First-principles data

With r2SCAN, we obtain for the (100) surface of Zr2AgAl in I4/mmm (8.6 Å film) a work function φ of 3.82 eV.
Calculations on the (100) surface of TiIrAu in C2/m (4.4 Å film) with GAM yield a work function φ of 4.48 eV.
Calculations on the (111) surface of NiPt5GaAl in No. 123 with r2SCAN yield a work function φ of 4.89 eV.
Calculations on a (001) film of Au4Ag3In2 (thickness t ≈ 8 Å (ordered-cell indices), Sn substitution at the outermost Ag sites) with PBEsol yield a work function φ of 4.63 eV.
Calculations on the (100) surface of SrMgSi2 in No. 62 (top layer Sr, then Si) with r2SCAN yield a work function φ of 3.06 eV.
With r2SCAN, we obtain for the (100) surface of MoCr2MnAl2 in No. 99 (top layer a half layer of CrMnAl, then MoCrAl) a work function φ of 4.06 eV.
Calculations on the (100) surface of Sc3FeSi3 in No. 12 (top layer a half layer of Sc, then a half layer of Si, a half layer of Si, a half layer of ScFe, a half layer of ScFe, a half layer of Si, Si, Sc, a half layer of Si, a half layer of Sc and Sc) with r2SCAN yield a work function φ of 3.54 eV.
Calculations on the (10-10) surface of MAX-phase Ti2GaC with r2SCAN yield a work function φ of 3.95 eV.
Calculations on the (110) surface of Y4ZnAl3 in No. 123 (12.4 Å thick) with r2SCAN yield a work function φ of 3.53 eV.
Calculations on the (001) surface of epsilon-Cu3Sn in Pmmn (4.8 Å film) with PBEsol yield a work function φ of 4.56 eV.
With r2SCAN, we obtain for the (11-20) surface of LiMg6 in No. 176 a work function φ of 3.50 eV.
With r2SCAN, we obtain for the (10-10) surface of YMgCu4 in P63mc a work function φ of 3.36 eV.